First-principles data

BiPdTeO6 (P-31c) by r²SCAN => net magnetic moment μ 0.00 μ_B/atom
BaCaPd2Ga2 (P-3m1) by r²SCAN => hyperbolic bandwidth 0.12 eV, absorptive part ε2 of the interband dielectric function averaged from 800 to 2500 nm 27